When a (112)-oriented CaAg$_{5}$In surface (space group Pnma) is calculated with r²SCAN, the surface energy is 0.88 J/m2.